First-principles data

Q: What does DFT (PBEsol) give for Ti$_{4}$SiC$_{3}$ (P6$_{3}$/mmc, no. 194)?
A: The cell volume V (Z = 2) is 180.9 Å³.

Task: estimate the r2SCAN meta-GGA result for Ge$_{3}$S$_{2}$Se (C2/c, no. 15).
Answer: cell volume V 497.6 Å³ and number of formula units Z 4

Q: What does DFT (PBE) give for WTl$_{2}$O$_{4}$ (P$\bar{3}$m1, no. 164)?
A: The cell volume V is 302.4 Å³ and the number of formula units Z is 2.

Q: What does DFT (PBEsol) give for La$_{3}$Te$_{2}$S (P$\bar{3}$m1, no. 164)?
A: The cell volume V is 178.1 Å³, the number of atoms in the cell is 6 and the volume per atom is 29.68 Å³.

Q: What does DFT (PBEsol) give for SnPb$_{2}$S$_{3}$ (Imm2, no. 44)?
A: The cell volume V (12 atoms) is 300.9 Å³.

Task: estimate the HSE06 hybrid DFT result for Na2TiN2 (I-42d).
Answer: cell volume V 267.6 Å³ and number of atoms in the cell 20

Task: estimate the DFT (PBE) result for CoFe$_{7}$ (Im$\bar{3}$m, no. 229).
Answer: cell volume V 185.0 Å³ and number of atoms in the cell 16

Task: estimate the r2SCAN meta-GGA result for Pd$_{5}$CaP$_{2}$ (Immm, no. 71).
Answer: cell volume V (Z = 2) 262.9 Å³ and volume per atom 16.43 Å³

Q: What does r2SCAN meta-GGA give for SnCu$_{2}$Sr$_{2}$Ge$_{3}$ (Amm2, no. 38)?
A: The cell volume V is 350.8 Å³ and the number of formula units Z is 2.

Task: estimate the optB86b-vdW result for gamma-H$_{2}$CdO$_{2}$.
Answer: cell volume V (20 atoms) 201.0 Å³

Task: estimate the DFT (PBE) result for BeLiP (P4/nmm, no. 129).
Answer: cell volume V 77.92 Å³, number of formula units Z 2 and volume per atom 12.99 Å³

Q: What does HSE06 hybrid DFT give for TiIn$_{4}$O$_{8}$ (C2/m, no. 12)?
A: The cell volume V (Z = 2) is 362.2 Å³.

Task: estimate the r2SCAN+rVV10 result for KYCdTe3 (R3m).
Answer: cell volume V (hexagonal axes, 18 atoms) 629.6 Å³ and volume per atom 34.98 Å³

Task: estimate the r2SCAN meta-GGA result for SnPd$_{6}$Y$_{12}$ (Im$\bar{3}$, no. 204).
Answer: cell volume V (38 atoms) 992.6 Å³ and volume per atom 26.12 Å³

Q: What does revTPSS give for spinel Fe$_{2}$CdO$_{4}$ (Fd$\bar{3}$m, no. 227)?
A: The cell volume V is 663.6 Å³ and the number of atoms in the cell is 56.

Q: What does MACE-MPA-0 (machine-learned potential) give for HfTa2CrC4 (C2/m)?
A: The cell volume V (16 atoms) is 173.9 Å³ and the volume per atom is 10.87 Å³.

Q: What does r2SCAN meta-GGA give for CuAgLiO$_{2}$ (C2/m, no. 12)?
A: The cell volume V is 219.2 Å³, the number of atoms in the cell is 20 and the volume per atom is 10.96 Å³.

Task: estimate the PET-OMAD-S (machine-learned potential) result for C$_{3}$Si$_{3}$N$_{8}$ (P$\bar{6}$, no. 174).
Answer: cell volume V 114.4 Å³ and number of atoms in the cell 14

Q: What does r2SCAN meta-GGA give for C15 Al$_{2}$Ca (Fd$\bar{3}$m, no. 227)?
A: The cell volume V is 510.6 Å³ and the number of formula units Z is 8.

Q: What does PET-OMAD-S (machine-learned potential) give for K$_{2}$I$_{3}$Cl (P$\bar{1}$, no. 2)?
A: The cell volume V is 521.4 Å³ and the number of formula units Z is 2.

Task: estimate the PET-OMAD-S (machine-learned potential) result for Cd$_{3}$PbSSe$_{3}$ (P3m1, no. 156).
Answer: cell volume V (8 atoms) 235.6 Å³

Q: What does r2SCAN meta-GGA give for MgSr$_{5}$S$_{6}$ (C2/m, no. 12)?
A: The cell volume V (24 atoms) is 622.8 Å³.

Q: What does PBE+D3 give for berndtite (SnS$_{2}$) (P$\bar{3}$m1, no. 164)?
A: The cell volume V (Z = 1) is 69.63 Å³.

Q: What does r2SCAN meta-GGA give for CdNi$_{4}$Zr (R$\bar{3}$m, no. 166)?
A: The cell volume V (hexagonal axes, Z = 6) is 485.3 Å³.

Q: What does DFT (PBE) give for alpha-GeTe?
A: The cell volume V (hexagonal axes) is 169.1 Å³, the number of atoms in the cell is 6 and the volume per atom is 28.18 Å³.

Q: What does DFT (PBEsol) give for Cd$_{4}$Rb$_{3}$CsO$_{2}$S$_{4}$ (P1, no. 1)?
A: The cell volume V (14 atoms) is 353.9 Å³.

Q: What does r2SCAN meta-GGA give for CdZnTe2 (P3m1)?
A: The cell volume V (4 atoms) is 127.4 Å³.

Q: What does MACE-MPA-0 (machine-learned potential) give for Cu$_{2}$NiCo (R$\bar{3}$m, no. 166)?
A: The cell volume V (hexagonal axes) is 136.4 Å³, the number of formula units Z is 3 and the volume per atom is 11.36 Å³.

Q: What does DFT (PBEsol) give for ZrSi$_{3}$O$_{8}$ (C222, no. 21)?
A: The cell volume V (24 atoms) is 240.6 Å³.

Task: estimate the r2SCAN meta-GGA result for Al$_{4}$Ni$_{2}$ScCa (Amm2, no. 38).
Answer: cell volume V (16 atoms) 271.1 Å³

Task: estimate the r2SCAN+rVV10 result for WTeS (Cmc2$_{1}$, no. 36).
Answer: cell volume V (Z = 4) 261.7 Å³ and volume per atom 21.81 Å³

Task: estimate the r2SCAN meta-GGA result for PON (P4$_{1}$, no. 76).
Answer: cell volume V 146.6 Å³, number of formula units Z 4 and volume per atom 12.22 Å³